- BiVTi$_2$ (P4/mmm, #123): HSE cell volume V 69.86 Å³, number of atoms in the cell 4
- MnSbS$_2$Br (C2/m, #12): r2SCAN+rVV10 volume of the unit cell (20 atoms) 456.4 Å³
- VCu$_2$KO$_4$ (Pmn2$_1$, #31): HSE cell volume V (16 atoms) 294.2 Å³, volume per atom 18.39 Å³
- Ti8C7N (P4332): r²SCAN cell volume V 642.6 Å³, number of atoms in the cell 64